r²SCAN+rVV10 run on Mg5Sb4Sr (space group P-3m1, no. 164) finished: field gradient Vzz (Sr) = -0.65 ×10²¹ V/m², field gradient's asymmetry (Sr) = 0.00, quadrupole coupling size (Sr) = 4.82 MHz, highest NQR line (Sr) = 0.804 MHz
r2SCAN run on IrTiZn (space group P-3m1, no. 164) finished: field gradient Vzz (Ti) = -0.54 ×10²¹ V/m², field gradient's asymmetry (Ti) = 0.00, quadrupole coupling size (Ti) = 3.20 MHz, highest NQR line (Ti) = 0.686 MHz
r2SCAN run on GaSc4Zn (space group P21/m, no. 11) finished: field gradient Vzz (Zn) = -2.71 ×10²¹ V/m², field gradient's asymmetry (Zn) = 0.72, quadrupole coupling size (Zn) = 7.98 MHz, highest NQR line (Zn) = 2.21 MHz, field gradient Vzz (Ga) = -3.02 ×10²¹ V/m², field gradient's asymmetry (Ga) = 0.96
r2SCAN run on CaTcO3 (space group Pnma) finished: field gradient Vzz (Ca) = -2.14 ×10²¹ V/m², field gradient's asymmetry (Ca) = 0.05, quadrupole coupling size (Ca) = 2.11 MHz, highest NQR line (Ca) = 0.452 MHz, field gradient Vzz (Tc) = -0.85 ×10²¹ V/m², field gradient's asymmetry (Tc) = 0.66
r²SCAN+rVV10 run on Cl8HgK2Re (space group P2/m, no. 10) finished: field gradient Vzz (K) = -1.30 ×10²¹ V/m², field gradient's asymmetry (K) = 0.69, quadrupole coupling size (K) = 1.89 MHz, highest NQR line (K) = 1.02 MHz, field gradient Vzz (Re) = -6.54 ×10²¹ V/m²
r2SCAN run on FeNi2Au (space group I4/mmm) finished: field gradient Vzz (Fe) = -0.11 ×10²¹ V/m², field gradient's asymmetry (Fe) = 0.00, field gradient Vzz (Ni) = -2.11 ×10²¹ V/m², field gradient's asymmetry (Ni) = 0.00, quadrupole coupling size (Ni) = 8.27 MHz, highest NQR line (Ni) = 4.13 MHz
r2SCAN run on ScTiZn2 (space group P4/mmm, no. 123) finished: field gradient Vzz (Sc) = 0.52 ×10²¹ V/m², field gradient's asymmetry (Sc) = 0.00, quadrupole coupling size (Sc) = 2.76 MHz, highest NQR line (Sc) = 0.592 MHz, field gradient Vzz (Ti) = 1.70 ×10²¹ V/m², field gradient's asymmetry (Ti) = 0.00
r²SCAN+rVV10 run on BBr6Sc4 (space group Pbam, no. 55) finished: field gradient Vzz (B) = -0.21 ×10²¹ V/m², field gradient's asymmetry (B) = 0.44, quadrupole coupling size (B) = 0.207 MHz, highest NQR line (B) = 0.107 MHz
r²SCAN+rVV10 run on Br8Hg2InRb (space group P-1, no. 2) finished: field gradient Vzz (Rb) = -3.78 ×10²¹ V/m², field gradient's asymmetry (Rb) = 0.16, quadrupole coupling size (Rb) = 12.2 MHz, highest NQR line (Rb) = 6.13 MHz, field gradient Vzz (In) = -9.42 ×10²¹ V/m², field gradient's asymmetry (In) = 0.06
r²SCAN+rVV10 run on BaBr4CsNa (space group P21/m, no. 11) finished: field gradient Vzz (Cs) = -4.51 ×10²¹ V/m², field gradient's asymmetry (Cs) = 0.09, quadrupole coupling size (Cs) = 0.374 MHz, highest NQR line (Cs) = 0.080 MHz, field gradient Vzz (Na) = -0.68 ×10²¹ V/m², field gradient's asymmetry (Na) = 0.43
r2SCAN run on Co5TiY4 (space group P4/mmm, no. 123) finished: field gradient Vzz (Ti) = 1.95 ×10²¹ V/m², field gradient's asymmetry (Ti) = 0.00, quadrupole coupling size (Ti) = 11.6 MHz, highest NQR line (Ti) = 2.49 MHz
r2SCAN run on Cs3In2F9 (space group P-3m1) finished: field gradient Vzz (In) = 5.32 ×10²¹ V/m², field gradient's asymmetry (In) = 0.00, quadrupole coupling size (In) = 99.3 MHz, highest NQR line (In) = 16.6 MHz
r²SCAN+rVV10 run on AgI6Tl5 (space group C2/m, no. 12) finished: field gradient Vzz (Ag) = 3.93 ×10²¹ V/m², field gradient's asymmetry (Ag) = 0.05
r²SCAN+rVV10 run on BaSb2Cl12 (space group P1) finished: field gradient Vzz (Ba) = -7.34 ×10²¹ V/m², field gradient's asymmetry (Ba) = 0.50, quadrupole coupling size (Ba) = 41.9 MHz, highest NQR line (Ba) = 21.8 MHz
r2SCAN run on thenardite (Na2O4S) finished: field gradient Vzz (Na) = -1.18 ×10²¹ V/m², field gradient's asymmetry (Na) = 0.58, quadrupole coupling size (Na) = 2.97 MHz, highest NQR line (Na) = 1.57 MHz, field gradient Vzz (S) = 0.34 ×10²¹ V/m², field gradient's asymmetry (S) = 0.36
r²SCAN+U+rVV10 run on Cl8Fe2FrNa (space group C2/m, no. 12) finished: field gradient Vzz (Fr) = 17.5 ×10²¹ V/m², field gradient's asymmetry (Fr) = 0.92, field gradient Vzz (Na) = -0.30 ×10²¹ V/m², field gradient's asymmetry (Na) = 0.28, quadrupole coupling size (Na) = 0.757 MHz, highest NQR line (Na) = 0.383 MHz
r²SCAN+rVV10 run on CeI2O2Y (space group P4mm, no. 99) finished: field gradient Vzz (Y) = 9.62 ×10²¹ V/m², field gradient's asymmetry (Y) = 0.06, field gradient Vzz (O) = -1.31 ×10²¹ V/m², field gradient's asymmetry (O) = 0.21, quadrupole coupling size (O) = 0.812 MHz, highest NQR line (O) = 0.242 MHz
r²SCAN+rVV10 run on Bi5Hg2In (space group Cm, no. 8) finished: field gradient Vzz (In) = 5.83 ×10²¹ V/m², field gradient's asymmetry (In) = 0.71, quadrupole coupling size (In) = 109 MHz, highest NQR line (In) = 17.4 MHz
r²SCAN+rVV10 run on CuSe3Te (space group P-1, no. 2) finished: field gradient Vzz (Cu) = 5.10 ×10²¹ V/m², field gradient's asymmetry (Cu) = 0.91, quadrupole coupling size (Cu) = 27.1 MHz, highest NQR line (Cu) = 15.3 MHz, field gradient Vzz (Te) = 28.3 ×10²¹ V/m², field gradient's asymmetry (Te) = 0.67
r²SCAN+U run on As2Cu2O10U (space group C2/m, no. 12) finished: field gradient Vzz (Cu) = -17.7 ×10²¹ V/m², field gradient's asymmetry (Cu) = 0.15, quadrupole coupling size (Cu) = 94.1 MHz, highest NQR line (Cu) = 47.2 MHz, field gradient Vzz (As) = -4.16 ×10²¹ V/m², field gradient's asymmetry (As) = 0.81
r2SCAN run on AuSiY (space group P63/mmc, no. 194) finished: field gradient Vzz (Y) = -0.38 ×10²¹ V/m², field gradient's asymmetry (Y) = 0.00, field gradient's asymmetry (Si) = 0.00
r²SCAN+rVV10 run on Bi4Ga2In3 (space group C2/m, no. 12) finished: field gradient Vzz (Ga) = -1.09 ×10²¹ V/m², field gradient's asymmetry (Ga) = 0.30, quadrupole coupling size (Ga) = 4.51 MHz, highest NQR line (Ga) = 2.29 MHz
r²SCAN+U run on Co2K2O6Pd (space group C2/m, no. 12) finished: field gradient Vzz (K) = -5.79 ×10²¹ V/m², field gradient's asymmetry (K) = 0.04, quadrupole coupling size (K) = 8.44 MHz, highest NQR line (K) = 4.22 MHz, field gradient Vzz (Co) = -0.86 ×10²¹ V/m², field gradient's asymmetry (Co) = 0.12
r2SCAN run on IrPd3Sc2Sn4 (space group P-4m2, no. 115) finished: field gradient Vzz (Sc) = 1.29 ×10²¹ V/m², field gradient's asymmetry (Sc) = 0.25, quadrupole coupling size (Sc) = 6.86 MHz, highest NQR line (Sc) = 1.46 MHz
r2SCAN run on MgZrAs (space group P4/nmm) finished: field gradient Vzz (Mg) = 0.63 ×10²¹ V/m², field gradient's asymmetry (Mg) = 0.00, quadrupole coupling size (Mg) = 3.04 MHz, highest NQR line (Mg) = 0.911 MHz, field gradient Vzz (Zr) = -4.75 ×10²¹ V/m², field gradient's asymmetry (Zr) = 0.00
r2SCAN run on Ba6PdPtAg2 (space group P21/c) finished: field gradient Vzz (Pd) = -1.41 ×10²¹ V/m², field gradient's asymmetry (Pd) = 0.72, quadrupole coupling size (Pd) = 22.4 MHz, highest NQR line (Pd) = 6.22 MHz, field gradient Vzz (Ag) = 2.70 ×10²¹ V/m², field gradient's asymmetry (Ag) = 0.76
r2SCAN run on ScPd2Au6 (space group C2/m) finished: field gradient Vzz (Sc) = 0.81 ×10²¹ V/m², field gradient's asymmetry (Sc) = 0.61, quadrupole coupling size (Sc) = 4.29 MHz, highest NQR line (Sc) = 0.883 MHz, field gradient Vzz (Pd) = -4.17 ×10²¹ V/m², field gradient's asymmetry (Pd) = 0.21
r2SCAN run on Cr3SiTa2 (space group P63/mmc, no. 194) finished: field gradient Vzz (Ta) = -8.29 ×10²¹ V/m², field gradient's asymmetry (Ta) = 0.00, quadrupole coupling size (Ta) = 635 MHz, highest NQR line (Ta) = 136 MHz, field gradient Vzz (Cr) = 5.12 ×10²¹ V/m², field gradient's asymmetry (Cr) = 0.72
r²SCAN+rVV10 run on Br2InLi (space group Pnma, no. 62) finished: field gradient Vzz (Li) = 0.04 ×10²¹ V/m², field gradient's asymmetry (Li) = 0.90, quadrupole coupling size (Li) = 0.038 MHz, highest NQR line (Li) = 0.022 MHz, field gradient Vzz (In) = 3.44 ×10²¹ V/m², field gradient's asymmetry (In) = 0.27
r2SCAN run on Y4MgZnAl2 (space group R-3m) finished: field gradient Vzz (Mg) = -0.29 ×10²¹ V/m², field gradient's asymmetry (Mg) = 0.00, quadrupole coupling size (Mg) = 1.38 MHz, highest NQR line (Mg) = 0.413 MHz, field gradient Vzz (Zn) = 0.84 ×10²¹ V/m², field gradient's asymmetry (Zn) = 0.00
r2SCAN run on BH5Rb2 (space group Imm2, no. 44) finished: field gradient Vzz (Rb) = 3.02 ×10²¹ V/m², field gradient's asymmetry (Rb) = 0.65, quadrupole coupling size (Rb) = 9.74 MHz, highest NQR line (Rb) = 5.20 MHz, field gradient Vzz (B) = -0.151 ×10²¹ V/m², field gradient's asymmetry (B) = 0.76
r²SCAN+rVV10 run on ClCsSe2Th (space group P21/m, no. 11) finished: field gradient Vzz (Cs) = -5.74 ×10²¹ V/m², field gradient's asymmetry (Cs) = 0.51, quadrupole coupling size (Cs) = 0.476 MHz, highest NQR line (Cs) = 0.099 MHz, field gradient Vzz (Th) = 12.4 ×10²¹ V/m², field gradient's asymmetry (Th) = 0.64